DFT results

Compound; Symmetry; Case; Method; Electronic specific heat coefficient [mJ/(mol K²)]
Nb2VAlN2; Imm2; -; PBEsol+DMFT; 12.828
Ti₂Co; -; film, in (001) orientation,, about 10 Å thick ({100} on the underlying cubic axes), with Zr for the outermost Ti; PBEsol+DMFT; 24.264
TaV₂N; C2/m; -; PBEsol+DMFT; 6.868
ZrHf₄Co; P4/mmm; -2.4% uniaxial strain along [001]; PBEsol+DMFT; 15.816
Ta₂CrZn; P4/mmm; -; PBEsol+DMFT; 3.328
LiFeN; Pmn2₁; -; PBEsol+DMFT; 8.922
WMo₂O₆(100) surface; P4₂/mnm; 9.8 Å film; PBEsol+DMFT; 10.944
RhPd₅(110) surface; P4/mmm; 3.9 Å film; PBEsol+DMFT; 39.882